Calculations on TaNbN₂ (space group P3m1, #156) with PET-OMAD-S (machine-learned potential) yield a conventional cell volume of 102.4 Å³, a number of formula units Z of 2 and a volume per atom of 12.80 Å³.